{"formula": "Ga2Se5", "sg": "#87", "xc": "r²SCAN+D4", "unit cell volume (14 atoms) [Å³]": 343.1}
{"formula": "BiSbSe3", "sg": "#11", "xc": "GGA-PBEsol", "unit cell volume (Z = 2) [Å³]": 292.9}
{"formula": "ZrFeGa5", "sg": "#123", "xc": "r²SCAN", "unit cell volume (Z = 1) [Å³]": 111.3}
{"formula": "Ta2W5", "sg": "C2/m", "xc": "EAM (force field)", "unit cell volume (14 atoms) [Å³]": 229.4, "volume per atom [Å³]": 16.39}
{"formula": "ZrGeSiO6", "sg": "P2", "xc": "GGA-PBE", "unit cell volume (9 atoms) [Å³]": 167.4}
{"formula": "TaV3N4", "sg": "#25", "xc": "SevenNet-0 (machine-learned potential)", "unit cell volume [Å³]": 76.28, "number of atoms in the cell": 8, "volume per atom [Å³]": 9.535}
{"formula": "TaNb3Ru", "sg": "Cm", "xc": "MACE-MPA-0 (machine-learned potential)", "unit cell volume (10 atoms) [Å³]": 171.8, "volume per atom [Å³]": 17.18}
{"formula": "Ag4Cu3", "sg": "I4mm", "xc": "GGA-PBEsol", "unit cell volume [Å³]": 201.6, "number of atoms in the cell": 14}
{"formula": "HgI", "sg": "I4/mmm", "xc": "rev-vdW-DF2", "unit cell volume [Å³]": 284.0, "number of atoms in the cell": 8, "volume per atom [Å³]": 35.49}
{"formula": "Ca5Ga6O14", "sg": "#8", "xc": "r²SCAN", "unit cell volume (50 atoms) [Å³]": 678.5}
{"formula": "BaGaAlSe4", "sg": "#125", "xc": "r²SCAN", "unit cell volume (14 atoms) [Å³]": 410.3}
{"formula": "RaGeAs2", "sg": "I-42d", "xc": "HSE06+D3", "unit cell volume (16 atoms) [Å³]": 445.9, "volume per atom [Å³]": 27.87}